compound & symmetry & system & method & remark & result & experiment \\
\hline
CaScMg2 & P4/mmm & - & DFT-r2SCAN & - & Ca 3d projected DOS at the Fermi level (states/eV per Ca atom) 0.75; Sc 3d projected DOS at the Fermi level (states/eV per Sc atom) 1.14 & - \\
W$_{2}$SeTe$_{3}$ & Pm & biaxially strained by +2.25% in the (001) plane & r2SCAN+D3(BJ) & - & mean atomic volume 25.7 A^3/atom & - \\
CaMoO$_{3}$ & C2/c & - & r2SCAN+U & - & principal EFG component V$_{zz}$ at the Ca site -3.25 ×10²¹ V/m²; Ca-site field-gradient asymmetry parameter 0.67; magnitude of C$_{Q}$(Ca) 3.21 MHz; highest-frequency Ca NQR line 0.655 MHz & - \\
rutile MnF$_{2}$ & - & - & DFT-r2SCAN & - & rigidity modulus 29 GPa; Young's modulus 79 GPa & shear modulus = 29.99 GPa (rutile, 293 K, Hill average of single-crystal constants, pulse ultrasonic) \\
CuZn$_{3}$InS$_{5}$ & P1 & N$_{\mathrm{S}}$ center, 1a site at x = 0.37, y = 0.41, z = 0.8, growth conditions giving the lowest defect formation energy & r2SCAN with HSE06 band edges & further charges may be stable & formation energy with the Fermi level at midgap 1.94 eV & - \\
Zn$_{3}$BeS$_{4}$ & I$\bar{4}$2m & Zn$_{\mathrm{S}}$ center & DFT-HSE06 & - & charge-state transition level (2+/+) referenced to the VBM 1.99 eV; charge-state transition level (2+/+) under the CBM 2.01 eV; charge-state transition level (+/0) referenced to the VBM 2.22 eV; charge-state transition level (+/0) under the CBM 1.78 eV; charge-state transition level (0/-) referenced to the VBM 2.97 eV; charge-state transition level (0/-) under the CBM 1.03 eV & - \\
Cs$_{3}$Ca$_{2}$InCl$_{9}$ & P$\bar{3}$m1 & - & r2SCAN+rVV10 & - & formation energy from the elements -2.34 eV/atom & - \\
Na$_{2}$Hf$_{2}$O$_{5}$ & C2/m & - & DFT-HSE06 & - & calculated bandgap energy 5.04 eV & - \\
Zr2FeIr & Fm-3m & - & r2SCAN + SOC & - & orbital magnetic moment of zirconium with spins along the a axis -0.021 μ_B; orbital magnetic moment of iron with spins along the a axis 0.013 μ_B; orbital magnetic moment of iridium with spins along the a axis 0.031 μ_B & - \\
Ca$_{2}$Rh$_{2}$As & Fdd2 & - & DFT-r2SCAN & - & ε$_{1}$ at 633 nm 2.4; imaginary dielectric function ε$_{2}$(633 nm) 12 & - \\
SnF$_{4}$ & I4/mmm & - & BEEF-vdW & - & formation energy from the elements -2.48 eV/atom & formation enthalpy = -1188 kJ/mol (298.15 K) \\
BaGdF$_{5}$ & C2/c & - & DFT-r2SCAN & - & mean Ba on-site force constant 108 N/m; mean Gd on-site force constant 262 N/m; mean F on-site force constant 84 N/m & - \\
Fm-3m PbF2(110) on Cmcm TlI(010) & - & - & r2SCAN+rVV10 & - & work of interfacial separation 0.300 J m⁻²; shortest distance across the interface 3.02 Å; dipole potential step across the interface -0.211 eV & - \\
Ta5AlSi2 & I4/mcm & - & DFT-r2SCAN & - & DOS at the Fermi level (SOC included) 0.15 per eV per atom; binding energy per atom relative to free atoms (SOC included) 6.91 eV/atom & - \\
Al$_{2}$CS & R$\bar{3}$m & - & DFT-r2SCAN & - & formation energy from the elements -0.72 eV/atom & - \\
NbVPt2 & Cmmm & - & DFT-r2SCAN & - & mean Bader charge on niobium atoms 1.17 e; mean Bader charge on vanadium atoms 1.09 e; mean Bader charge on platinum atoms -1.13 e & - \\